Calculated properties

PET-OMat-S (machine-learned potential) gives a Zn$_\text{Au}$ center in AuKSe (space group Cmcm) (1/8 substitution) a ΔE$_{sub}$ of 0.56 eV.